alpha-Zn₃BPO₇ was studied in PBEsol, where its conventional cell volume (Z = 4) equals 528.3 Å³.